Simulation summary

barium tetragermanate (P321) / r2SCAN meta-GGA / elastic constant (C11) 156 GPa / elastic constant (C12) 68.6 GPa / elastic constant (C13) 64.9 GPa / elastic constant (C33) 183 GPa / elastic constant (C44) 52.3 GPa / elastic constant (C14) 3.8 GPa
Zr3Pd3Zn2Al (Amm2) / r2SCAN meta-GGA / elastic constant (C44) 43.5 GPa / elastic constant (C55) 62.7 GPa / elastic constant (C66) 68.6 GPa
WRh6Pt intermetallic (C2/m) / r2SCAN meta-GGA / elastic constant (C11) 475 GPa / elastic constant (C12) 224 GPa / elastic constant (C13) 161 GPa / elastic constant (C22) 428 GPa / elastic constant (C23) 220 GPa / elastic constant (C33) 472 GPa
CaMg6Cu6 (Immm) / r2SCAN meta-GGA / elastic constant (C44) 17.4 GPa / elastic constant (C55) 33.3 GPa / elastic constant (C66) 20.3 GPa
beta-magnesium sulfate / r2SCAN meta-GGA / elastic constant (C44) 41.7 GPa / elastic constant (C55) 55.0 GPa / elastic constant (C66) 58.1 GPa
Ba2TiSi2O8 (P4bm) / r2SCAN meta-GGA / elastic constant (C11) 197 GPa / elastic constant (C12) 94.9 GPa / elastic constant (C13) 50.1 GPa / elastic constant (C33) 99.5 GPa / elastic constant (C44) 26.0 GPa / elastic constant (C66) 71.5 GPa [measured: C11 = 166 GPa (fresnoite, 298 K), C12 = 36 GPa (fresnoite, 298 K, constant electric field), C13 = 24 GPa (fresnoite, 298 K, constant electric field), C33 = 83 GPa (fresnoite, 298 K, constant electric field), C44 = 33 GPa (fresnoite, 298 K, constant electric field), C66 = 59 GPa (fresnoite, 298 K, constant electric field)]
La3In2Ga4 intermetallic (C2/m) / r2SCAN meta-GGA / elastic constant (C46) -0.8 GPa
Ba3Zn4Sn4 intermetallic (Immm) / r2SCAN meta-GGA / elastic constant (C11) 96.0 GPa / elastic constant (C12) 20.3 GPa / elastic constant (C13) 28.1 GPa / elastic constant (C22) 63.0 GPa / elastic constant (C23) 26.2 GPa / elastic constant (C33) 87.2 GPa
Ba4Sn2Bi5 (P2/m) / r2SCAN+rVV10 / elastic constant (C46) 2.2 GPa
NiRhIr (C2/m) / r2SCAN meta-GGA / elastic constant (C11) 485 GPa / elastic constant (C12) 212 GPa / elastic constant (C13) 145 GPa / elastic constant (C22) 414 GPa / elastic constant (C23) 196 GPa / elastic constant (C33) 416 GPa
Ni2GeF8 (C2/m) / r2SCAN+U / elastic constant (C44) 29.1 GPa / elastic constant (C55) 20.8 GPa / elastic constant (C66) 24.3 GPa / elastic constant (C15) 17.7 GPa / elastic constant (C25) -2.3 GPa / elastic constant (C35) 1.5 GPa
Sr4Ag3In intermetallic (Pmm2) / r2SCAN meta-GGA / elastic constant (C11) 34.1 GPa / elastic constant (C12) 25.6 GPa / elastic constant (C13) 20.3 GPa / elastic constant (C22) 44.6 GPa / elastic constant (C23) 26.5 GPa / elastic constant (C33) 41.6 GPa
1T-hafnium diselenide / r2SCAN+rVV10 / elastic constant (C11) 127 GPa / elastic constant (C12) 25.0 GPa / elastic constant (C13) 8.7 GPa / elastic constant (C33) 37.3 GPa / elastic constant (C44) 11.2 GPa / elastic constant (C14) -3.3 GPa
Ca2HgPb (Fm-3m) / r2SCAN meta-GGA / elastic constant (C11) 82.1 GPa / elastic constant (C12) 16.5 GPa / elastic constant (C44) 27.6 GPa
scandium zirconium oxide (Sc4ZrO) (C2/c) / r2SCAN meta-GGA / elastic constant (C11) 145 GPa / elastic constant (C12) 56.8 GPa / elastic constant (C13) 45.3 GPa / elastic constant (C22) 144 GPa / elastic constant (C23) 59.1 GPa / elastic constant (C33) 148 GPa
C5H12CuIN2S (P-1) / r2SCAN+rVV10 / elastic constant (C44) 8.5 GPa / elastic constant (C55) 8.3 GPa / elastic constant (C66) 8.5 GPa / elastic constant (C14) -2.7 GPa / elastic constant (C15) 5.0 GPa / elastic constant (C16) -0.4 GPa
Pt2TiAl intermetallic (Pmmm) / r2SCAN meta-GGA / elastic constant (C44) 101 GPa / elastic constant (C55) 114 GPa / elastic constant (C66) 82.0 GPa
PtScF6 (P-1) / r2SCAN meta-GGA / elastic constant (C45) -2.6 GPa / elastic constant (C46) 6.9 GPa / elastic constant (C56) 21.0 GPa
strontium lanthanum gallate (I4mm) / r2SCAN meta-GGA / elastic constant (C11) 251 GPa / elastic constant (C12) 84.7 GPa / elastic constant (C13) 121 GPa / elastic constant (C33) 248 GPa / elastic constant (C44) 85.8 GPa / elastic constant (C66) 87.7 GPa
Ba2SrZn6 intermetallic (P6/mmm) / r2SCAN meta-GGA / elastic constant (C11) 57.8 GPa / elastic constant (C12) 29.8 GPa / elastic constant (C13) 24.7 GPa / elastic constant (C33) 38.8 GPa / elastic constant (C44) 10.4 GPa
ordered Cs0.5Rb0.5CuS (P21/m) / r2SCAN+rVV10 / elastic constant (C46) -2.1 GPa
La2PdAu3 intermetallic (Pmm2) / r2SCAN meta-GGA (remark: elastically unstable) / elastic constant (C11) 89.0 GPa / elastic constant (C12) 63.7 GPa / elastic constant (C13) 44.7 GPa / elastic constant (C22) 131 GPa / elastic constant (C23) 120 GPa / elastic constant (C33) 137 GPa
Li3GaSiO5 (Pna21) / r2SCAN meta-GGA / elastic constant (C11) 163 GPa / elastic constant (C12) 60.9 GPa / elastic constant (C13) 52.6 GPa / elastic constant (C22) 142 GPa / elastic constant (C23) 50.3 GPa / elastic constant (C33) 170 GPa
Sr2Ni4GeAs3 (P-4m2) / r2SCAN meta-GGA / elastic constant (C11) 169 GPa / elastic constant (C12) 52.8 GPa / elastic constant (C13) 73.6 GPa / elastic constant (C33) 153 GPa / elastic constant (C44) 60.1 GPa / elastic constant (C66) 38.1 GPa